According to r2SCAN, Y3Pd2Au3 [P-62m] has a zz component of the Y electric-field-gradient tensor in its principal axis system of 3.97 ×10²¹ V/m², a (Vxx − Vyy)/Vzz at the Y site of 0.46, a zz component of the Pd electric-field-gradient tensor in its principal axis system of 13.5 ×10²¹ V/m², a (Vxx − Vyy)/Vzz at the Pd site of 0.00, a Pd quadrupolar coupling constant CQ (absolute value) of 215 MHz and a max. NQR freq. (Pd) of 64.5 MHz.
At the r2SCAN+rVV10 level, K2AgTaS4 [Fddd] shows a zz component of the Ta electric-field-gradient tensor in its principal axis system of -6.20 ×10²¹ V/m², a (Vxx − Vyy)/Vzz at the Ta site of 0.05, a Ta quadrupolar coupling constant CQ (absolute value) of 475 MHz, a max. NQR freq. (Ta) of 102 MHz, a zz component of the S electric-field-gradient tensor in its principal axis system of 5.24 ×10²¹ V/m² and a (Vxx − Vyy)/Vzz at the S site of 0.20.